We ran DFT (r2SCAN) on the Ti-Al compound TiAl$_{2}$ (space group Pmmn) (+1.5% biaxial strain in the (001) plane) and found that its d$_{max}$ from Ti to its first coordination shell is 3.130 Å and its ε$_{zz}$ (z normal to the (001) plane) is -0.774 %.
When the barium silver fluoride BaAg$_{2}$F$_{8}$ (space group I-4) is calculated with DFT (r2SCAN), the average on-site IFC (Ag) is 501 N/m, the average on-site IFC (Ba) is 89 N/m and the average on-site IFC (F) is 126 N/m.
When Pd8Pt2Zn (space group C2/m) is calculated with DFT (r2SCAN), the net magnetization is 0.11 μB per atom.
When the niobium nickel germanide NbNiGe (space group Pnma) is calculated with DFT (r2SCAN), the average linear thermal expansion coefficient at 1000 K is 9.6 ppm/°C and the average linear thermal expansion coefficient at 1300 K is 9.7 ppm/°C.
When the potassium scandium selenide KScSe$_{2}$ (space group P4/mbm) is calculated with SevenNet-0 (machine-learned potential), the enthalpy of formation is -1.36 eV/atom.
When TiMnPd2 (space group I4/mmm) is calculated with DFT (r2SCAN), the distance between the nearest manganese and palladium atoms is 2.74 Å and the distance between the nearest titanium and palladium atoms is 2.74 Å.
When a Zr self-interstitial in Zr$_{3}$O$_{3}$N$_{2}$ (space group Cmcm) (in the growth that favours it most) is calculated with r2SCAN with HSE06 band edges (remark: further charges may be stable), the defect formation energy of the +4 charge state for E$_{F}$ at the valence band edge is -7.27 eV, the defect formation energy of the +3 charge state for E$_{F}$ at the valence band edge is -4.73 eV, the defect formation energy of the +2 charge state for E$_{F}$ at the valence band edge is -1.85 eV, the defect formation energy of the +1 charge state for E$_{F}$ at the valence band edge is 1.06 eV and the defect formation energy of the 0 charge state for E$_{F}$ at the valence band edge is 4.25 eV.
When the Gd-Ni-Ru compound Gd$_{2}$NiRu$_{3}$ (space group P6$_{3}$/mmc) is calculated with DFT (r2SCAN), the density ρ is 10.83 g/cm3, the ΔE vs. competing phases is 31 meV/atom, the cohesive energy (E$_{coh}$) is 5.53 eV/atom and the DOS at E$_{F}$ is 0.70 per eV per atom.
When amorphous Si50Al37Ca13 oxide is calculated with DFT (r2SCAN) (remark: a learned potential made the glass), the zero-frequency dielectric constant is 6.540.
We ran r2SCAN+U on AgMn6(P3O10)(P2O7)2 (space group P21/m) and found that its E$_{hull}$ is 0.0 meV/atom and its density ρ is 3.83 g/cm3.
We ran DFT (r2SCAN) on the Mg-Co-Sn compound Mg$_{2}$Co$_{3}$Sn (space group R-3m) and found that its 11 component of the elastic stiffness tensor in Voigt notation is 191 GPa, its 12 component of the elastic stiffness tensor in Voigt notation is 68.0 GPa, its 13 component of the elastic stiffness tensor in Voigt notation is 52.2 GPa, its 33 component of the elastic stiffness tensor in Voigt notation is 208 GPa, its 44 component of the elastic stiffness tensor in Voigt notation is 55.1 GPa and its 14 component of the elastic stiffness tensor in Voigt notation is 9.8 GPa.
When a (111)-oriented surface of cadmium aluminum oxide CdAl$_{4}$O$_{7}$ (space group C2/c) (terminated by O over Cd, Al and O, from the bulk band edges) is calculated with hybrid DFT (HSE06), the CBM depth below vacuum is 3.43 eV.
We ran DFT (r2SCAN) on the lanthanum ruthenium gallium germanide La$_{3}$RuGa$_{3}$Ge$_{2}$ (space group P-62m) and found that its bulk elastic modulus is 74 GPa.
We ran r2SCAN+rVV10 on NaBeInF4 (space group P21/m) and found that its Na-site V$_{zz}$ is -0.93 ×10²¹ V/m², its asymmetry parameter of the electric field gradient at Na is 0.48, its magnitude of C$_{Q}$(Na) is 2.34 MHz, its highest ν$_{NQR}$(Na) is 1.22 MHz, its Be-site V$_{zz}$ is -0.25 ×10²¹ V/m² and its asymmetry parameter of the electric field gradient at Be is 0.74.
When the neutral O vacancy in B8 BaO (O-rich) is calculated with DFT (r2SCAN), the unrelaxed defect formation energy is 6.34 eV and the change in total magnetic moment is 0.0 Bohr magnetons.
When Ba2CoMoO6 (space group Fm-3m) is calculated with r2SCAN+U, the density ρ is 6.56 g/cm3 and the ΔE vs. competing phases is -36 meV/atom.
When the (102) surface of chalcopyrite BeSiN2 (space group I-42d) (ending in BeSiN2 over BeSiN2, from the bulk band edges) is calculated with DFT (r2SCAN), the surface ionization potential is 7.15 eV.
When the Li-Sr-In compound LiSr$_{3}$In$_{2}$ (space group P-3m1) is calculated with DFT (r2SCAN), the Li-site V$_{zz}$ is -0.01 ×10²¹ V/m².
We ran r2SCAN+U on a (110)-oriented surface of cobalt fluoride CoF$_{2}$ (space group P4$_{2}$/mnm) (terminated by F over Co$_{2}$F$_{2}$) and found that its position of filled surface states above the valence band edge is 0.56 eV, its energy separation of unfilled surface states below the conduction-band bottom is 0.48 eV and its scalar surface stress ½ Tr f (positive if tensile) is 0.8 N/m.
When the copper manganese indium telluride CuMn$_{2}$InTe$_{4}$ (space group I-42m) is calculated with MS-PBEl, the effective mass of electrons is 0.24 m0.
When the calcium copper silicide CaCu$_{2}$Si (space group R3m) is calculated with DFT (r2SCAN), the reflectivity for light of wavelength 450 nm is 37 %, the reflectivity for light of wavelength 550 nm is 53 %, the reflectivity for light of wavelength 633 nm is 58 % and the reflectivity for light of wavelength 650 nm is 59 %.
We ran DFT (r2SCAN) on Ta$_{4}$GeSiC$_{2}$ (space group P-6m2) and found that its Ge-site V$_{zz}$ is -11.1 ×10²¹ V/m², its asymmetry parameter of the electric field gradient at Ge is 0.00, its magnitude of C$_{Q}$(Ge) is 52.7 MHz, its highest ν$_{NQR}$(Ge) is 8.78 MHz, its Si-site V$_{zz}$ is -4.25 ×10²¹ V/m² and its asymmetry parameter of the electric field gradient at Si is 0.00.
When the Ta-Mo-Rh compound TaMoRh$_{2}$ (space group P4/mmm) (at 7.5 GPa) is calculated with SevenNet-l3i5 (machine-learned potential), the volume per atom is 15.1 Å3/atom.
When the Ca-Ag-Sn compound Ca$_{2}$Ag$_{3}$Sn$_{2}$ (space group C2/m) is calculated with DFT (r2SCAN), the shortest Ag–Ag bond length is 2.78 Å, the distance between the nearest silver and tin atoms is 2.89 Å and the distance between the nearest calcium and silver atoms is 3.15 Å.
We ran r2SCAN+rVV10 and r2SCAN on MgBeSn2As4 (space group I-4) and found that its 11 component of the elastic stiffness tensor in Voigt notation is 88.5 GPa, its 12 component of the elastic stiffness tensor in Voigt notation is 47.9 GPa, its 13 component of the elastic stiffness tensor in Voigt notation is 47.0 GPa, its 33 component of the elastic stiffness tensor in Voigt notation is 98.0 GPa, its 44 component of the elastic stiffness tensor in Voigt notation is 42.8 GPa and its 66 component of the elastic stiffness tensor in Voigt notation is 43.7 GPa.
When the rubidium neptunium sulfide RbNpS$_{2}$ (space group R-3m) is calculated with r2SCAN+rVV10, the N$_{v}$ at 300 K is 4.8e+19 per cm³, the separation of the two highest valence bands in the VBM spin channel is 0.17 eV and the magnitude of the VBM offset between spin channels is 2.32 eV.
When the copper aluminum silicide Cu$_{6}$AlSi (space group Pmm2) is calculated with DFT (r2SCAN), the density ρ is 7.62 g/cm3, the ΔE vs. competing phases is 65 meV/atom, the cohesive energy (E$_{coh}$) is 4.03 eV/atom and the DOS at E$_{F}$ is 0.27 per eV per atom.
We ran hybrid DFT (HSE06) on the lanthanum cobalt silicide LaCo$_{2}$Si (space group R-3m) and found that its wavenumber of the lowest-lying optical phonon at the Brillouin zone centre (negative if imaginary) is 75.98 cm-1.
When the Ta-Mn-Al compound TaMnAl (space group R-3m) is calculated with DFT (r2SCAN), the enthalpy of formation is -0.25 eV/atom.
We ran DFT (r2SCAN) on CsBi(SeO4)2 (space group R-3) and found that its hole effective mass m$_{h}$* in the (001) plane is 6.8 m0 and its m$_{h}$* (∥ c) is 14 m0.
We ran r2SCAN+rVV10 on the rubidium cerium plutonium sulfide Rb$_{2}$Ce$_{2}$PuS$_{6}$ (space group C2/m) and found that its avg. Bader vol. (Rb) is 29.0 Å^3, its avg. Bader vol. (Ce) is 19.6 Å^3, its avg. Bader vol. (Pu) is 20.4 Å^3 and its avg. Bader vol. (S) is 34.4 Å^3.
When the barium copper bismuth antimonide BaCuBiSb (space group P4/nmm) is calculated with r2SCAN+rVV10, the ħω_p is 4.84 eV, the rms band velocity at the Fermi level is 7.13 ×10⁵ m/s, the bulk resistivity × electron mean free path is 17.7 ×10⁻¹⁶ Ω m², the minimum unscreened plasma frequency is 1.16 eV, the maximum Drude plasma frequency is 5.86 eV and the ρ$_{0λ}$ along the best axis is 12.3 ×10⁻¹⁶ Ω m².